DFT results

- tetragonal La2TiBiO6 (P4/mmm): DFT (PBEsol) volume of the unit cell 145.6 Å³, number of formula units Z 1
- YIrIn4Ga (P4/mmm): r2SCAN meta-GGA unit cell volume (Z = 1) 154.5 Å³
- tetragonal HfAl2Ge (I4/mmm): DFT (PBEsol) volume of the conventional unit cell (8 atoms) 133.8 Å³
- monoclinic ruthenium monosilicide (P2_1/c): r2SCAN meta-GGA unit cell volume (8 atoms) 103.7 Å³, volume per atom 12.97 Å³